{"formula": "tetragonal Mg₂NbPt₉", "sg": "P4/mmm", "xc": "r²SCAN", "4d orbital population per Nb atom (occupied states)": 4.1, "EF-referenced center of mass of the occupied Nb 4d partial DOS [eV]": -3.81, "5d orbital population per Pt atom (occupied states)": 9.0, "EF-referenced center of mass of the occupied Pt 5d partial DOS [eV]": -3.49}
{"formula": "hexagonal Ga₃Ti₅V", "sg": "P6₃/mcm", "xc": "r²SCAN", "4p orbital population per Ga atom (occupied states)": 2.7, "EF-referenced center of mass of the occupied Ga 4p partial DOS [eV]": -2.52}
{"formula": "tetragonal BaP₂Pt₂", "sg": "P4/nmm", "xc": "r²SCAN", "5p orbital population per Ba atom (occupied states)": 6.0, "EF-referenced center of mass of the occupied Ba 5p partial DOS [eV]": -13.53, "5d orbital population per Pt atom (occupied states)": 8.9, "EF-referenced center of mass of the occupied Pt 5d partial DOS [eV]": -4.06, "3p orbital population per P atom (occupied states)": 3.8, "EF-referenced center of mass of the occupied P 3p partial DOS [eV]": -4.35}
{"formula": "triclinic BaCl₈Ge₂Mn", "sg": "P-1", "xc": "r2SCAN+U+rVV10", "4p orbital population per Ge atom (occupied states)": 1.6, "3p orbital population per Cl atom (occupied states)": 5.5, "mean energy of the filled chlorine 3p states measured from the valence band edge [eV]": -2.59}
{"formula": "monoclinic C₁₈H₂₀O₈P₂Pb", "sg": "C2", "xc": "r2SCAN+rVV10", "6s orbital population per Pb atom (occupied states)": 1.9, "mean energy of the filled lead 6s states measured from the valence band edge [eV]": -4.72, "6p orbital population per Pb atom (occupied states)": 0.8, "mean energy of the filled lead 6p states measured from the valence band edge [eV]": -3.37, "1s orbital population per H atom (occupied states)": 0.7, "mean energy of the filled hydrogen 1s states measured from the valence band edge [eV]": -5.14}
{"formula": "orthorhombic RuV₃", "sg": "Cmcm", "xc": "r²SCAN", "3d orbital population per V atom (occupied states)": 3.9, "EF-referenced center of mass of the occupied V 3d partial DOS [eV]": -1.81, "4d orbital population per Ru atom (occupied states)": 7.3, "EF-referenced center of mass of the occupied Ru 4d partial DOS [eV]": -3.32}
{"formula": "tetragonal Pt₃Rh₅", "sg": "P4/mmm", "xc": "r²SCAN", "4d orbital population per Rh atom (occupied states)": 8.1, "EF-referenced center of mass of the occupied Rh 4d partial DOS [eV]": -3.02, "5d orbital population per Pt atom (occupied states)": 8.8, "EF-referenced center of mass of the occupied Pt 5d partial DOS [eV]": -3.84}
{"formula": "Sr2PdZrO6", "sg": "P21/c", "xc": "r²SCAN", "4d orbital population per Pd atom (occupied states)": 7.8, "mean energy of the filled palladium 4d states measured from the valence band edge [eV]": -3.74, "4d orbital population per Zr atom (occupied states)": 1.9, "mean energy of the filled zirconium 4d states measured from the valence band edge [eV]": -3.26, "2p orbital population per O atom (occupied states)": 5.0, "mean energy of the filled oxygen 2p states measured from the valence band edge [eV]": -2.29}
{"formula": "triclinic C₁₄H₁₄MoO₆", "sg": "P-1", "xc": "r2SCAN+rVV10", "4d orbital population per Mo atom (occupied states)": 4.9, "mean energy of the filled molybdenum 4d states measured from the valence band edge [eV]": -2.18, "1s orbital population per H atom (occupied states)": 0.7, "mean energy of the filled hydrogen 1s states measured from the valence band edge [eV]": -6.22, "2p orbital population per C atom (occupied states)": 2.6, "mean energy of the filled carbon 2p states measured from the valence band edge [eV]": -5.55}
{"formula": "monoclinic Ge₂Ni₂Pd", "sg": "Pm", "xc": "r²SCAN", "3d orbital population per Ni atom (occupied states)": 8.9, "EF-referenced center of mass of the occupied Ni 3d partial DOS [eV]": -2.21, "4d orbital population per Pd atom (occupied states)": 9.3, "EF-referenced center of mass of the occupied Pd 4d partial DOS [eV]": -3.80, "4s orbital population per Ge atom (occupied states)": 1.5, "EF-referenced center of mass of the occupied Ge 4s partial DOS [eV]": -9.46}
{"formula": "PdCuZn", "sg": "I4mm", "xc": "r²SCAN", "4d orbital population per Pd atom (occupied states)": 9.5, "EF-referenced center of mass of the occupied Pd 4d partial DOS [eV]": -3.17, "3d orbital population per Cu atom (occupied states)": 9.8, "EF-referenced center of mass of the occupied Cu 3d partial DOS [eV]": -2.95, "3d orbital population per Zn atom (occupied states)": 10, "EF-referenced center of mass of the occupied Zn 3d partial DOS [eV]": -7.57}
{"formula": "orthorhombic Ge₃Y₂Zn₂", "sg": "Cmcm", "xc": "r²SCAN", "4d orbital population per Y atom (occupied states)": 2.2, "EF-referenced center of mass of the occupied Y 4d partial DOS [eV]": -2.92, "3d orbital population per Zn atom (occupied states)": 9.9, "EF-referenced center of mass of the occupied Zn 3d partial DOS [eV]": -8.25, "4s orbital population per Ge atom (occupied states)": 1.5, "EF-referenced center of mass of the occupied Ge 4s partial DOS [eV]": -9.15}
{"formula": "rhombohedral AsBa₂GePt₆", "sg": "R-3m", "xc": "r²SCAN", "4p orbital population per Ge atom (occupied states)": 3.0, "EF-referenced center of mass of the occupied Ge 4p partial DOS [eV]": -4.27, "4s orbital population per As atom (occupied states)": 1.5, "EF-referenced center of mass of the occupied As 4s partial DOS [eV]": -12.93, "4p orbital population per As atom (occupied states)": 3.8, "EF-referenced center of mass of the occupied As 4p partial DOS [eV]": -5.06}
{"formula": "Ca2Pt4InSb3", "sg": "P-4m2", "xc": "r²SCAN", "5d orbital population per Pt atom (occupied states)": 9.2, "EF-referenced center of mass of the occupied Pt 5d partial DOS [eV]": -3.62, "5s orbital population per In atom (occupied states)": 1.3, "EF-referenced center of mass of the occupied In 5s partial DOS [eV]": -6.11, "5p orbital population per In atom (occupied states)": 2.3, "EF-referenced center of mass of the occupied In 5p partial DOS [eV]": -3.63}
{"formula": "rhombohedral O₄PuU", "sg": "R-3m", "xc": "r2SCAN+U", "6d orbital population per U atom (occupied states)": 1.5, "mean energy of the filled uranium 6d states measured from the valence band edge [eV]": -5.58, "5f orbital population per U atom (occupied states)": 2.5, "mean energy of the filled uranium 5f states measured from the valence band edge [eV]": -2.75, "6d orbital population per Pu atom (occupied states)": 1.1, "mean energy of the filled plutonium 6d states measured from the valence band edge [eV]": -5.14}
{"formula": "monoclinic C₄H₅N₃S", "sg": "P2₁/c", "xc": "r2SCAN+rVV10", "2p orbital population per C atom (occupied states)": 2.6, "mean energy of the filled carbon 2p states measured from the valence band edge [eV]": -5.24, "1s orbital population per H atom (occupied states)": 0.6, "mean energy of the filled hydrogen 1s states measured from the valence band edge [eV]": -5.50, "2p orbital population per N atom (occupied states)": 3.2, "mean energy of the filled nitrogen 2p states measured from the valence band edge [eV]": -3.82}
{"formula": "tetragonal As₂Co₂Sc", "sg": "P4/nmm", "xc": "r²SCAN", "4p orbital population per As atom (occupied states)": 3.7, "EF-referenced center of mass of the occupied As 4p partial DOS [eV]": -4.79}
{"formula": "Rb3TeSe2", "sg": "P-62m", "xc": "r2SCAN+rVV10", "4p orbital population per Rb atom (occupied states)": 6.0, "mean energy of the filled rubidium 4p states measured from the valence band edge [eV]": -11.10, "5s orbital population per Te atom (occupied states)": 1.8, "mean energy of the filled tellurium 5s states measured from the valence band edge [eV]": -10.12, "5p orbital population per Te atom (occupied states)": 4.8, "mean energy of the filled tellurium 5p states measured from the valence band edge [eV]": -1.49}
{"formula": "monoclinic GaLa₃P", "sg": "C2/m", "xc": "r2SCAN+rVV10", "4p orbital population per Ga atom (occupied states)": 2.2, "EF-referenced center of mass of the occupied Ga 4p partial DOS [eV]": -1.11, "3p orbital population per P atom (occupied states)": 3.7, "EF-referenced center of mass of the occupied P 3p partial DOS [eV]": -2.60}
{"formula": "Tl2CN2", "sg": "P-1", "xc": "r2SCAN+rVV10", "2p orbital population per N atom (occupied states)": 3.9, "mean energy of the filled nitrogen 2p states measured from the valence band edge [eV]": -3.85}
{"formula": "orthorhombic Au₅La₂Si₃", "sg": "Ibam", "xc": "r²SCAN", "3p orbital population per Si atom (occupied states)": 3.1, "EF-referenced center of mass of the occupied Si 3p partial DOS [eV]": -3.56}
{"formula": "hexagonal As₃La₁₀Sn₃", "sg": "P-62m", "xc": "r²SCAN", "5d orbital population per La atom (occupied states)": 2.1, "EF-referenced center of mass of the occupied La 5d partial DOS [eV]": -1.64, "4f orbital population per La atom (occupied states)": 0.1, "EF-referenced center of mass of the occupied La 4f partial DOS [eV]": -1.43, "5s orbital population per Sn atom (occupied states)": 1.3, "EF-referenced center of mass of the occupied Sn 5s partial DOS [eV]": -7.11}
{"formula": "tetragonal CaCe₂F₄S₂", "sg": "I4/mmm", "xc": "r²SCAN", "5d orbital population per Ce atom (occupied states)": 1.2, "mean energy of the filled cerium 5d states measured from the valence band edge [eV]": -4.35, "4f orbital population per Ce atom (occupied states)": 1.2, "mean energy of the filled cerium 4f states measured from the valence band edge [eV]": -0.44, "3p orbital population per S atom (occupied states)": 4.6, "mean energy of the filled sulfur 3p states measured from the valence band edge [eV]": -3.06}
{"formula": "tetragonal Ag₄InLa₅", "sg": "P4/mmm", "xc": "r²SCAN", "5d orbital population per La atom (occupied states)": 2.2, "EF-referenced center of mass of the occupied La 5d partial DOS [eV]": -1.73, "4f orbital population per La atom (occupied states)": 0.1, "EF-referenced center of mass of the occupied La 4f partial DOS [eV]": -1.38, "4d orbital population per Ag atom (occupied states)": 9.7, "EF-referenced center of mass of the occupied Ag 4d partial DOS [eV]": -5.06}